Task: estimate the PET-MAD-S 1.6 (machine-learned potential) result for V5Cu (P2/m).
Answer: atomic volume 12.9 Å³/atom